Al2Te2Se (space group Cc, monoclinic), temperature: 600, bands: hse06, carriers: electrons, doping: 19; strained cells' stresses (r2SCAN+rVV10); input longitudinal modulus for the AMSET calculation: 56 GPa
YAu6Ga (space group C2/m, monoclinic); DFT (r2SCAN); second-order elastic constant C44: 27.4 GPa; second-order elastic constant C55: 20.0 GPa; second-order elastic constant C66: 26.4 GPa; second-order elastic constant C15: -25.0 GPa; second-order elastic constant C25: 1.8 GPa; second-order elastic constant C35: 6.0 GPa